| Compound | Symmetry | Functional | Elastic constant (C44) [GPa] | Elastic constant (C55) [GPa] | Elastic constant (C66) [GPa] |
|---|---|---|---|---|---|
| AlSr2Te5Y | Cmc21, orthorhombic | r2SCAN+rVV10 | 14.7 | 31.0 | 20.7 |